Calculations on KAlTaO3F3 in #24 with DFT-r2SCAN yield a unit cell volume (36 atoms) of 517.3 Å³. With PET-OMat-S (machine-learned potential), we obtain for molybdenum aluminum boride (MoAl2B2) in #44 a unit cell volume of 126.4 Å³, a number of formula units Z of 2 and a volume per atom of 12.64 Å³. With DFT (LDA), we obtain for ScNi4Ga intermetallic in #65 a unit cell volume (12 atoms) of 149.6 Å³. With MACE-MPA-0 (machine-learned potential), we obtain for NbPd5Ag2 intermetallic in #69 a unit cell volume (32 atoms) of 519.3 Å³. Calculations on TeSeO4 in #84 with r2SCAN+D4 yield a unit cell volume (24 atoms) of 365.0 Å³ and a volume per atom of 15.21 Å³. With r2SCAN+rVV10, we obtain for CaTeBrF in #17 a unit cell volume (16 atoms) of 446.4 Å³. Calculations on barium nickel oxide (Ba2Ni3O8) in #12 with DFT-r2SCAN yield a unit cell volume (26 atoms) of 340.7 Å³. With MACE-MPA-0+D3(BJ) (machine-learned potential), we obtain for CaAl2S4 in R-3m a unit cell volume (hexagonal axes, Z = 3) of 459.8 Å³ and a volume per atom of 21.90 Å³. With DFT-r2SCAN, we obtain for zinc-blende SrO in #216 a unit cell volume of 175.4 Å³, a number of formula units Z of 4 and a volume per atom of 21.92 Å³. Calculations on magnesium niobium oxide (MgNb2O4) in #58 with DFT-r2SCAN yield a unit cell volume of 156.1 Å³, a number of atoms in the cell of 14 and a volume per atom of 11.15 Å³. With DFT-r2SCAN, we obtain for CaAu4As in F-43m a unit cell volume of 483.6 Å³ and a number of atoms in the cell of 24. Calculations on tantalum niobium antimonide (TaNb5Sb2) in #115 with DFT-r2SCAN yield a unit cell volume (8 atoms) of 147.1 Å³. With DFT-r2SCAN, we obtain for silver antimonide (Ag3Sb) in #25 a unit cell volume (Z = 1) of 78.72 Å³ and a volume per atom of 19.68 Å³. With r2SCAN+rVV10, we obtain for RaB2O4 in R3c a unit cell volume (hexagonal axes, 126 atoms) of 1808 Å³. Calculations on calcium tin oxide (Ca6Sn2O) in #164 with r2SCAN+D3(BJ)-ATM yield a unit cell volume (9 atoms) of 233.0 Å³. Calculations on Al2Tl2SSe3 in P3m1 with DFT-r2SCAN yield a unit cell volume of 184.7 Å³ and a number of formula units Z of 1. Calculations on PrLiIn5 intermetallic in #123 with DFT-PBEsol yield a unit cell volume (Z = 1) of 166.0 Å³ and a volume per atom of 23.72 Å³. Calculations on tantalum vanadium iridium antimonide (Ta5VIrSb) in #25 with DFT-HSE06 yield a unit cell volume (8 atoms) of 136.9 Å³ and a volume per atom of 17.11 Å³. With DFT-r2SCAN, we obtain for manganese silicide (Mn3Si) in #225 a unit cell volume (Z = 4) of 179.8 Å³ and a volume per atom of 11.24 Å³. With DFT-r2SCAN, we obtain for TaMn3Ni12 intermetallic in #229 a unit cell volume (Z = 2) of 365.1 Å³. With DFT-PBE, we obtain for wurtzite LiF in #186 a unit cell volume (4 atoms) of 41.26 Å³. With DFT-r2SCAN, we obtain for titanium tungsten carbide (TiWC2) in #123 a unit cell volume of 40.64 Å³ and a number of atoms in the cell of 4. With MS0, we obtain for indium copper antimonide (InCu2Sb) in #166 a unit cell volume (hexagonal axes) of 223.7 Å³, a number of formula units Z of 3 and a volume per atom of 18.64 Å³. Calculations on rubidium niobium vanadium oxide (RbNbV2O8) in #62 with r2SCAN+rVV10 yield a unit cell volume of 714.2 Å³ and a number of atoms in the cell of 48. With DFT-r2SCAN, we obtain for Co5Be3GeSi in P4/nmm a unit cell volume of 189.4 Å³, a number of formula units Z of 2 and a volume per atom of 9.470 Å³. Calculations on double perovskite Bi2NiMnO6 in #14 with DFT-r2SCAN yield a unit cell volume of 230.0 Å³ and a number of atoms in the cell of 20. With optB88-vdW, we obtain for Ti2CS2 in #139 a unit cell volume (10 atoms) of 177.4 Å³. With r2SCAN+U, we obtain for magnesium titanium oxide (MgTi2O4) in #88 a unit cell volume of 314.4 Å³ and a number of formula units Z of 4. With DFT-PBEsol, we obtain for W4Nb3 intermetallic in #12 a unit cell volume of 228.5 Å³ and a number of formula units Z of 2. Calculations on ScZr2In intermetallic in #139 with r2SCAN+rVV10 yield a unit cell volume of 178.2 Å³ and a number of formula units Z of 2. Calculations on calcium hafnium nitride (CaHfN2) in #166 with DFT-r2SCAN yield a unit cell volume (hexagonal axes) of 155.6 Å³ and a number of formula units Z of 3. With DFT-r2SCAN, we obtain for gallium scandium indium nitride (GaScInN3) in #9 a unit cell volume of 330.8 Å³ and a number of atoms in the cell of 24.